Simulation summary

compound & space group & theory & total magnetic moment per formula unit [μB] \\
\hline
RbLiSO4 & I-4 & DFT-HSE06 & 0.00 \\
Sr6Ga2RuO12 & C2/m & DFT-r2SCAN & 0.00 \\